Formula & Symmetry & System & Functional & ε$_s$ (AMSET input) & Effective polar optical phonon energy ħω_po [meV] \\
\hline
Ga$_2$BiGe$_4$SbTe$_{12}$ & P1 & temperature: 600, bands: hse06, carriers: holes, doping: 19 & phonons at Γ and the response to a field (r²SCAN+rVV10) & 29.2 & 16 \\
stannite Cu2HgSiTe4 & I-42m & temperature: 600, bands: hse06, carriers: holes, doping: 19 & phonons at Γ and the response to a field (r²SCAN) & 17.4 & 12 \\